DFT (r2SCAN) run on cubic Laves phase Co2Ti, +5.4% shear strain between [001] and [110] finished: lowest zone-center optical phonon frequency (negative if imaginary) = -55.54 cm⁻¹
DFT (r2SCAN) run on La3AlBr3 (space group Pm-3m) finished: enthalpy of formation = -1.52 eV/atom
DFT (r2SCAN) run on Au2PdMn2 (space group C2/m, monoclinic) finished: magnitude of ms(Mn) with SOC = 4.16 μB
hybrid DFT (HSE06) run on BiInPt2Ti2 (space group I-42d, tetragonal) finished: calculated electronic band gap = 1.17 eV
DFT (r2SCAN) run on Nb7O13 (space group P-1, triclinic) finished: orbital-resolved DOS at EF for Nb 4d (eV⁻¹ per Nb atom) = 0.31, orbital-resolved DOS at EF for O 2p (eV⁻¹ per O atom) = 0.027
DFT (r2SCAN) run on Pd5CrAs (space group P4/mmm, tetragonal) finished: logarithmic volume derivative of the magnetic moment = 0.44, bulk modulus of elasticity = 160 GPa
DFT (r2SCAN) run on IrTaGe (space group F-43m, cubic) finished: average QTAIM atomic volume of Ta = 14.3 Å^3, average QTAIM atomic volume of Ir = 22.7 Å^3, average QTAIM atomic volume of Ge = 16.6 Å^3
DFT (PBEsol) run on W7Hf2 (space group P-3m1, trigonal), -1% biaxial strain in the (0001) plane finished: D(E) averaged from about 0.2 eV below to about 0.2 eV above EF = 0.629 states/eV per atom, E_strained − E_unstrained = 4.221 meV atom⁻¹, average in-plane stress (tensile positive) = -4.021 GPa
r2SCAN shifted to the HSE06 gap run on UMg2Li2S6 (space group C2/m, monoclinic) finished: calculated absorption onset relative to the band gap = 0.42 eV, direct absorption onset at α = 10 μm⁻¹ = 2.89 eV, direct-transition absorption coefficient α(589 nm) = 0.00 per μm, ideal PCE at 0.5 μm absorber thickness (direct transitions only) = 10.3 %
DFT (r2SCAN) run on Be4PtMg (space group F-43m, cubic) finished: enthalpy of formation = -0.50 eV/atom
DFT (r2SCAN) run on In6S7 (space group P2_1/m, monoclinic) finished: shear modulus = 22.3 GPa, Young's modulus = 57.2 GPa, Poisson ratio (ν) = 0.29, theoretical density = 4.98 g/cm³, bulk modulus of elasticity = 43.6 GPa, universal anisotropy index A^U = 0.56
DFT (r2SCAN) run on ZnAuHf (space group P6_3/mmc, hexagonal) finished: orbital-resolved DOS at EF for Hf 5d (eV⁻¹ per Hf atom) = 0.93, orbital-resolved DOS at EF for Au 5d (eV⁻¹ per Au atom) = 0.089, orbital-resolved DOS at EF for Zn 3d (eV⁻¹ per Zn atom) = 0.011
HSE12s run on BiLaMg2O6 (space group R3, rhombohedral), R3 order with 62% unlike pairs finished: calculated electronic band gap = 1.78 eV
DFT (r2SCAN) run on Co20Mn3B6 (space group Fm-3m, cubic) finished: shear modulus = 107 GPa, Young's modulus = 272 GPa
DFT (r2SCAN) run on SnCu4BaP2 (space group P4/mmm, tetragonal) finished: ωp = 4.28 eV, Fermi-surface rms average of vF = 6.12 ×10⁵ m/s, λ × ρ0 = 17.4 ×10⁻¹⁶ Ω m², minimum plasma frequency = 3.21 eV, maximum plasma energy ħω_p = 4.73 eV, best-axis ρλ = 14.9 ×10⁻¹⁶ Ω m²
r2SCAN+rVV10 run on ZrSi2 (010) [Cmcm] grown on Ag (100) [Fm-3m] finished: ideal work of separation (W_sep) = 2.28 J m-2, shortest nearest-neighbor distance across the interface = 2.50 Å, contact potential difference = -0.05 eV
r2SCAN+rVV10 run on Mg3Sb2 (space group Fdd2) finished: convex hull distance ΔE_hull = 106 meV atom⁻¹, E_coh per atom = 2.59 eV/atom, theoretical density = 3.68 g/cm³, DFT+SOC formation energy = -0.387 eV/atom [measured: Mg3Sb2 (P-3m1): density = 3.99 g/cm³; Mg3Sb2 (hexagonal, P-3m1): formation enthalpy = -300 kJ/mol, or -0.6219 eV/atom (298 K)]
DFT (r2SCAN) run on PtIrNbTa (space group Pmmm, orthorhombic) finished: enthalpy of formation = -0.68 eV/atom
HSE12s run on Ca2EuLa3Zn3In3 (space group Imm2) finished: D(E) averaged from about 0.4 eV below to about 0.4 eV above EF = 0.481 states/eV per atom, spin polarization near the Fermi level = 6.10 %, largest local magnetic moment (spin contribution) = 7.057 μB, ΔE_mix vs. F-43m CaLaZnIn and F-43m EuLaZnIn = 2.109 meV atom⁻¹
DFT (r2SCAN) run on Rb3KSeTe (space group R3m, rhombohedral) finished: total (electronic + ionic) dielectric constant = 6.0
DFT (r2SCAN) run on Sr4Zr2GeSiO12 (space group R-3), (10-11) surface finished: specific surface energy = 1.30 J m-2
DFT (r2SCAN) run on Pd4AuIn (space group C2/m) finished: orbital-resolved DOS at EF for Pd 4d (eV⁻¹ per Pd atom) = 0.34, orbital-resolved DOS at EF for Au 5d (eV⁻¹ per Au atom) = 0.12, orbital-resolved DOS at EF for In 5s (eV⁻¹ per In atom) = 0.11, orbital-resolved DOS at EF for In 5p (eV⁻¹ per In atom) = 0.28
DFT (r2SCAN) run on IrSbSe (space group Pca2_1, orthorhombic) finished: average Ir Bader charge = -0.37 e, average Sb Bader charge = 0.75 e, average Se Bader charge = -0.37 e
DFT (r2SCAN) run on Rh2ScSb2 (space group Pmmn, orthorhombic) finished: orbital-resolved DOS at EF for Sc 3d (eV⁻¹ per Sc atom) = 0.45, orbital-resolved DOS at EF for Rh 4d (eV⁻¹ per Rh atom) = 0.52, orbital-resolved DOS at EF for Sb 5s (eV⁻¹ per Sb atom) = 0.043, orbital-resolved DOS at EF for Sb 5p (eV⁻¹ per Sb atom) = 0.37
DFT (r2SCAN) run on Lu4Sr3O9 (space group R3, rhombohedral) finished: atomic volume = 15.3 A^3/atom
DFT (r2SCAN) run on AuAsOS (space group P2_1, monoclinic) finished: hole effective mass along [010] = 2.7 m_e, hole eff. mass (5° from a) = 3.0 m_e, effective hole mass along a direction tilted 5° from the normal to the a–b plane = 6.4 m_e
r2SCAN+rVV10 run on SrCu (space group P63/mmc), (0001) surface, ending in Sr over 2 Cu finished: specific surface energy = 0.39 J m-2
DFT (r2SCAN) run on LN-type TiZnO3 finished: axial thermal expansivity (1/a)(da/dT) at 300 K = 8.3 ×10⁻⁶ K⁻¹, thermal expansion coefficient along the b axis at 300 K = 8.3 ×10⁻⁶ K⁻¹, lattice thermal expansion coefficient (1/c)(dc/dT) at 300 K = 6.9 ×10⁻⁶ K⁻¹
HSE06+D3 run on bismuthinite (Bi2S3) (space group Pnma, orthorhombic) finished: calculated electronic band gap = 1.86 eV [measured: band gap = 1.28 eV]
DFT (r2SCAN) run on InPd2Ti2Sb (space group I-42d, tetragonal) finished: shear modulus = 49.2 GPa, Young's modulus = 131 GPa, Poisson ratio (ν) = 0.33, theoretical density = 7.69 g/cm³, bulk modulus of elasticity = 128 GPa, universal anisotropy index A^U = 0.23
hybrid DFT (HSE06) run on CaPtTeO6 (space group P-31c) finished: calculated smallest direct gap = 4.24 eV, calculated SOC-corrected band gap = 4.11 eV, calculated SOC-corrected minimum direct gap = 4.13 eV
DFT (r2SCAN) run on CrPt6Cu (space group P4/mmm) finished: magnitude of ms(Cr) with SOC = 2.93 μB